Crystal, Symmetry, Theory, Result
TiMoS2Se2, P3m1, PBE+D3(BJ), volume of the conventional unit cell (6 atoms) 113.8 Å³; volume per atom 18.96 Å³
Sn6SSe3Te2, C2/m, PET-OMat-S (machine-learned potential), volume of the unit cell (24 atoms) 695.4 Å³
La3RuPb, Pm-3m, r2SCAN meta-GGA, conventional cell volume 162.1 Å³; number of formula units Z 1
Ca2HfZrSb3P, Pm, DFT (PBEsol), unit-cell volume 201.9 Å³; number of formula units Z 1; volume per atom 25.24 Å³
Pb2TeS, Cm, DFT-LDA, unit cell volume (24 atoms) 694.7 Å³
Ti5NbC3N3, P3m1, DFT (PBE), unit cell volume 121.1 Å³; number of formula units Z 1; volume per atom 10.09 Å³
CAsF5N2OS2, P21/c, r²SCAN+D3(BJ), volume of the unit cell (Z = 4) 676.3 Å³
RbLiSe, P4/nmm, r2SCAN meta-GGA, unit cell volume (Z = 2) 159.4 Å³; volume per atom 26.57 Å³
K2AgCuF6, P4/mmm, r2SCAN meta-GGA, unit cell volume (10 atoms) 146.7 Å³
MgZnO2, R-3m, PET-OMat-S (machine-learned potential), conventional cell volume (hexagonal axes) 119.1 Å³; number of atoms in the cell 12
LiBiCdGeTe4, Pmmm, r²SCAN+rVV10, unit cell volume (Z = 1) 225.6 Å³; volume per atom 28.20 Å³
TaPt, Cmcm, EAM (force field), unit cell volume 136.2 Å³; number of formula units Z 4